DFT results

According to SevenNet-l3i5 (machine-learned potential), CoPdF$_{4}$ in Cmmm, orthorhombic has a unit cell volume (Z = 2) of 156.9 Å³.

According to HSE06, Y$_{3}$ScO$_{6}$ in R$\bar{3}$, rhombohedral has a unit cell volume (hexagonal axes, 60 atoms) of 841.8 Å³.

At the r²SCAN level, PdBe$_{3}$Cd$_{4}$Sn$_{8}$P$_{16}$ in I$\bar{4}$, tetragonal shows a conventional cell volume of 1464 Å³, a number of formula units Z of 2 and a volume per atom of 22.88 Å³.

According to r²SCAN, ScPd5Ga2 in I4/mmm has a volume of the unit cell of 241.0 Å³ and a number of formula units Z of 2.